## ordered Cd$_{0.5}$Hg$_{0.5}$Se$_{0.75}$S$_{0.25}$ (space group #5)
vdW-DF3-opt2 results
energy of mixing ΔE$_{mix}$ (reference states: CdHgSe$_2$ and CdHgS$_2$, both in space group I-42d): 2.331 meV per atom